Computed values

crystal	space group	theory	ρλ product [10⁻¹⁶ Ω m²]	product of bulk resistivity and mean free path along the most favourable axis [10⁻¹⁶ Ω m²]	(ρλ)_max (worst axis) [10⁻¹⁶ Ω m²]
AlCu42Ni8Pa14	P-6	r2SCAN	58.4	49.5	64.2